Computed values

Within r2SCAN + spin-orbit coupling, the barium iron iridium oxide Ba3Fe2IrO9 (P-3m1, trigonal) is found to have a magnetic anisotropy constant K of 0.96 MJ/m³ and a magnetic anisotropy energy (MAE) of 0.39 meV per magnetic atom.
the silver gold bromide Ag2AuBr6 (P-1, triclinic) was studied in DFT-r2SCAN, where its shear modulus G equals 4 GPa and its modulus of elasticity equals 10 GPa.
the nickel palladium neptunium oxide Ni2PdNpO8 (Cmmm, orthorhombic) was studied in r2SCAN+U, where its average QTAIM charge of Ni equals 1.47 e, its average QTAIM charge of Pd equals 1.61 e, its average QTAIM charge of Np equals 2.85 e and its average QTAIM charge of O equals -0.93 e.
Within DFT-r2SCAN, the lanthanum magnesium tantalum nitride LaMg2TaN4 (Pmn21, orthorhombic) (remark: without LO-TO splitting) is found to have a highest optical phonon frequency at Γ of 839 cm⁻¹.
Within DFT-r2SCAN, strontium triarsenide (C2/m, monoclinic) is found to have a magnetic moment of 0.00 μB per atom.
Zr2NiRh (P21/m) was studied in DFT-r2SCAN, where its perceptual lightness L* equals 79, its CIELAB a* equals 0.00, its CIELAB b* equals 6 and its chroma C* equals 6.
BaPt2Al5 (Immm) was studied in DFT-r2SCAN, where its electron–phonon coupling constant λ equals 0.63, its proportion of the total e-ph coupling strength λ carried by the three lowest-lying branches equals 48 %, its superconducting transition temperature equals 2.0 K, its anisotropic Tc equals 2.6 K, its superconducting transition temperature from the McMillan formula equals 2.3 K and its Allen–Dynes Tc equals 2.4 K.
Within r2SCAN+rVV10, C16H14S4 (P21/c, monoclinic) is found to have an average QTAIM charge of C of -0.10 e, an average QTAIM charge of H of 0.07 e and an average QTAIM charge of S of 0.16 e.